Simulation summary

[r²SCAN] Nb4GeC2Sb (P-6m2): EFG V_zz (Sb) = -16.1 ×10²¹ V/m², η_Q(Sb) = 0.00, absolute value of the nuclear quadrupole coupling constant of antimony = 212 MHz, highest nuclear quadrupole resonance frequency of antimony = 63.5 MHz
[r²SCAN] La2PtCu3 (Pmm2): wavelength of the reflectance dip = 580 nm, reflectance at the dip minimum = 40 %
[r²SCAN+rVV10] glassy 39.7La₂O₃–7.4Ga₂O₃–7.4TiO₂–45.6TeO₂ (mol%) (remark: a learned potential made the glass): mass density ρ_m = 5.802 g/cc, Young's modulus = 65.240 GPa, mean number of nearest neighbours around a cation = 5.777, average bond length d_avg = 2.316 angstrom, formation energy = -2.709 eV atom⁻¹
[SCAN+rVV10] Li2ZnGeTe4 (I-4): computed direct band gap = 1.573 eV
[r²SCAN+U+rVV10] PdNiCl₆ (P3̄1c): E above hull = 0.0 meV atom⁻¹, mass per unit volume = 3.59 g/cc
[r²SCAN+rVV10] Bi₃In₄Mg₂ (P1̄): elastic constant C24 = -2.3 GPa, elastic constant C25 = 1.8 GPa, elastic constant C26 = 8.0 GPa, elastic constant C34 = -4.7 GPa, elastic constant C35 = 5.4 GPa, elastic constant C36 = 5.0 GPa
[r²SCAN+U+rVV10] CoAgCl₄ (P2/c): average Bader charge of Ag = 0.84 e, average Bader charge of Co = 1.27 e, average Bader charge of Cl = -0.53 e
[r²SCAN+rVV10 shifted to the HSE06 gap] PbLiNaCl₄ (Imma): refractive index n_a at 589 nm = 1.86, refractive index n_b at 589 nm = 1.86, refractive index along the c axis at 589 nm = 1.88
[r²SCAN] Ga₄Zn₂Hf₃ (C2/m): wavelength of the reflectance dip = 440 nm, reflectance at the dip minimum = 47 %
[HSE06] (H₃O)₄(SO₄)₂·9H₂O (Cm): computed VBM–CBM gap = 7.24 eV
[HSE06+SOC] Pb2O3 (R-3), holes: Seebeck coefficient at 600 K and a carrier concentration of 1e+18 cm⁻³ = 730 μV/K, Seebeck coefficient at 600 K and a carrier concentration of 1e+19 cm⁻³ = 531 μV/K, Seebeck coefficient at 600 K and a carrier concentration of 1e+20 cm⁻³ = 333 μV/K, Seebeck coefficient at 600 K and a carrier concentration of 1e+21 cm⁻³ = 138 μV/K
[r²SCAN+rVV10] BiLa₄As₂Se (P2/m): reflectance at 450 nm = 34 %, reflectance at 550 nm = 32 %, reflectance at 633 nm = 31 %, reflectance at 650 nm = 32 %
[r²SCAN+SOC] U₂BaO₇ (I4₁/amd), conduction electrons (remark: The electrons are so heavy that they may hop rather than move in bands, which the calculation assumes): Seebeck coefficient at 600 K and a carrier concentration of 1e+18 cm⁻³ = -819 μV/K, Seebeck coefficient at 600 K and a carrier concentration of 1e+19 cm⁻³ = -621 μV/K, Seebeck coefficient at 600 K and a carrier concentration of 1e+20 cm⁻³ = -423 μV/K, Seebeck coefficient at 600 K and a carrier concentration of 1e+21 cm⁻³ = -224 μV/K
[r²SCAN] PtMg₅ (Pmma): V/N = 21.4 Å3/atom
[r²SCAN] Ir₃Y₂Si₅ (Ibam): yttrium 4d occupation number per atom = 2.2, Y 4d-band center vs. E_F (occupied states) = -3.05 eV, iridium 5d occupation number per atom = 8.1, Ir 5d-band center vs. E_F (occupied states) = -3.73 eV, silicon 3p occupation number per atom = 2.8, Si 3p-band center vs. E_F (occupied states) = -4.33 eV
[r²SCAN0] AlZr₃ (Pm3̄m): elastic constant C33 = 170 GPa, elastic constant C44 = 74.7 GPa, elastic constant C66 = 74.7 GPa
[r²SCAN] MgSrP₃O₂N₅ (P2₁/c): Fröhlich coupling constant α for electrons = 2.31, electron polaron binding energy = 157 meV, conduction-band polaron mass = 1.1 m_0, Fröhlich α (holes) = 5.17, E_b (hole polaron) = 368 meV, average LO phonon energy = 66 meV
[rVV10] VSSe (P3m1): net magnetic moment μ = 0.29 Bohr magnetons per atom
[r²SCAN+rVV10] HgIn(011̄2)/Rb₂S(111) interface, fit 2: minimum distance across the interface d_min = 2.64 angstrom, interface dipole potential = 2.59 eV
[r²SCAN and r²SCAN+rVV10] GeAsP (P2₁): n for E ∥ (θ = 6° from z, φ = 0° from x) = 3.316, n for E ∥ (θ = 84° from z, φ = 180° from x) = 3.549, n_b = 3.558
[DD-RSH-CAM] GaAl₃TeSeS₂ (Pm): computed VBM–CBM gap = 2.43 eV
[r²SCAN+rVV10] AlSr₃P₃ (Cmce): EFG V_zz (Al) = 0.71 ×10²¹ V/m², η_Q(Al) = 0.90, absolute value of the nuclear quadrupole coupling constant of aluminum = 2.50 MHz, highest nuclear quadrupole resonance frequency of aluminum = 0.672 MHz
[r²SCAN] Mn₄MgS₈ (R3̄m): EFG V_zz (Mg) = -0.56 ×10²¹ V/m², η_Q(Mg) = 0.00, absolute value of the nuclear quadrupole coupling constant of magnesium = 2.72 MHz, highest nuclear quadrupole resonance frequency of magnesium = 0.815 MHz
[r²SCAN+D3(BJ)] Al₄GaP₅ (I4̄): hole effective mass (harmonic mean over directions) = 0.337 m_0